CaNi3(P2O7)2 (P21/c) by r2SCAN+U and HSE06 => electronic part of the relative permittivity (ε_el) 2.95, ionic dielectric constant 4.64, real part of the refractive index 1.72, birefringence δ 0.024, R (below E_g) 0.070, high-frequency polarizability α_∞ 22.7 Å³ per formula unit
Mo15S19 (P63/m) by r2SCAN => magnetization M 0.0 Bohr magnetons per atom
zinc blende magnesium selenide by r2SCAN+rVV10 and r2SCAN => Fröhlich coupling constant α for electrons 0.697, binding energy of the electron polaron 30 meV, polaronic electron mass 0.24 m0, hole Fröhlich parameter α_h 1.82, polaronic binding energy of a hole 80 meV, m* (hole polaron) 2.1 m0
Ge4TeSe3 (R-3m), elements: metals by r2SCAN+rVV10 => minimum site-exchange energy of two unlike atoms 1.64 eV
Hf4RhIn (P4/mmm) by r2SCAN => average DOS within approximately ±0.2 eV of the Fermi level 0.590 states/eV per atom, orientationally averaged unscreened plasma frequency 3.813 eV, ω_p (basal plane) 4.391 eV, intraband plasma frequency ω_p (E ∥ c) 2.251 eV, directionally averaged resistivity–mean free path product 16.50 10⁻¹⁶ Ω m², basal-plane resistivity scaling figure of merit (ρ_0λ) 12.53 10⁻¹⁶ Ω m²
X1-lanthanum oxyorthosilicate, at 300 K by r2SCAN => grain-interior phonon thermal conductivity parallel to a at 100 nm grain size 1.9 W m⁻¹ K⁻¹, intragrain lattice thermal conductivity along b for a grain size of 100 nm 1.5 W m⁻¹ K⁻¹, intragrain lattice thermal conductivity along c for a grain size of 100 nm 1.3 W m⁻¹ K⁻¹
CaIr2Ga9 (P6/mmm) by r2SCAN => heat of formation -0.4 eV atom⁻¹
KSO4 (P-1) by RS-DDH => calculated widest gap in the density of states around E_F 9.006 eV, calculated energy separation between the highest filled and lowest empty states 9.006 eV
LaPt2Mg2 (P4/mmm) by MACE-MPA-0 (machine-learned potential) => arithmetic mean of the Voigt and Reuss shear moduli 18.91 GPa, Hill Young's modulus E_H 52.47 GPa, elastic stiffness coefficient c11 108.8 GPa, elastic stiffness coefficient c12 51.27 GPa, elastic stiffness coefficient c13 70.54 GPa, elastic stiffness coefficient c33 96.75 GPa
Fm-3m Al(111)/P63/mmc Ta2GaC(0001) junction by r2SCAN+rVV10 => work of separation (WoS) 3.97 J/m^2, minimum distance across the interface d_min 2.65 Å, work function difference (Al minus Ta2GaC) -1.00 eV
CoPt8 (I4/mmm) by r2SCAN => elastic shear modulus 86.7 GPa, tensile modulus 234 GPa, Poisson's coefficient ν 0.35, ρ 20 g/cm3, B 260 GPa, universal anisotropy index A^U 0.36
RaSr2Te3 (P-3m1) by HSE06 => calculated E_g (direct) 3.01 eV, calculated band gap with SOC 2.11 eV, calculated SOC-corrected minimum direct gap 2.71 eV
NbNi5Mo6 (Immm) by r2SCAN (remark: doubtful: the reference from which the result counts may be unsound) => heat of formation 0.2 eV atom⁻¹
double perovskite Ba2ZnMoO6 by PBEsol => heat of formation -2.4 eV atom⁻¹
Mg3Co2O7 (Cmc21) by HSE06 => electronic part of the relative permittivity (ε_el) 7.48, real part of the refractive index 2.74, birefringence δ 0.299, R (below E_g) 0.216, high-frequency polarizability α_∞ 17.9 Å³ per formula unit
2H-copper aluminum oxide (P63/mmc), Mg atom occupying a Cu lattice site (Mg_Cu) by r2SCAN with HSE06 band edges => zero-phonon line (ZPL) for hole capture at q = 0 2.58 eV, relaxation energy for hole capture in charge state 0 0.32 eV, mean phonon energy E_ph for capture of a hole by the 0 charge state 87 meV, Huang–Rhys factor (lower bound) for hole capture in the 0 charge state 3.7, classical nonradiative hole-trapping barrier (defect charge 0 before capture) 4.01 eV, emission maximum assuming radiative hole capture by a center of charge 0 2.26 eV